[r²SCAN+rVV10] monoclinic KLaSe₄Sn (P2₁, No. 4): cell volume = 436.7 Å³, number of formula units Z = 2, volume per atom = 31.19 Å³
[r²SCAN+U] Mo2O3 (R-3c): cell volume (hexagonal axes) = 361.2 Å³, number of atoms in the cell = 30
[LDA] silicon: cell volume = 156.5 Å³, number of atoms in the cell = 8
[r2SCAN] ZrMoMn (Imma): cell volume (Z = 4) = 203.3 Å³
[r²SCAN+rVV10] monoclinic As₄Ba₂Ga₂In (C2/m, No. 12): cell volume = 472.5 Å³, number of atoms in the cell = 18, volume per atom = 26.25 Å³
[PBEsol] NaLiGe2Ta2O10 (C2): cell volume = 399.1 Å³, number of atoms in the cell = 32
[LDA] rhombohedral BiSbTe₃ (R3m, No. 160): cell volume (hexagonal axes) = 483.7 Å³, number of atoms in the cell = 15, volume per atom = 32.25 Å³
[r2SCAN] antiperovskite AlCLa₃: cell volume (5 atoms) = 142.2 Å³
[HSE06+D3] rhombohedral indium selenide bromide (R3m, No. 160): cell volume (hexagonal axes, Z = 3) = 244.4 Å³
[EAM (force field)] triclinic Al₆MoTi (P1̄, No. 2): cell volume = 136.0 Å³, number of formula units Z = 1
[PET-MAD-S 1.6 (machine-learned potential)] orthorhombic Si₄TaTi₃ (Pmmm, No. 47): cell volume (Z = 1) = 118.1 Å³
[r2SCAN] orthorhombic strontium selenate (Cmcm, No. 63): cell volume (24 atoms) = 379.9 Å³
[r²SCAN+rVV10] trigonal Bi₂BrF₆Rb (P3̄m1, No. 164): cell volume = 174.6 Å³, number of formula units Z = 1
[r²SCAN+D3(BJ)] trigonal AlAsIn₂Sb₂ (P3m1, No. 156): cell volume = 182.2 Å³, number of formula units Z = 1, volume per atom = 30.37 Å³
[MACE-MPA-0 (machine-learned potential)] Pb2Cd2S3Se (Pmm2): cell volume = 255.9 Å³, number of atoms in the cell = 8
[r2SCAN] triclinic Ag₄Al₂Zn₃ (P1̄, No. 2): cell volume (Z = 1) = 141.2 Å³, volume per atom = 15.69 Å³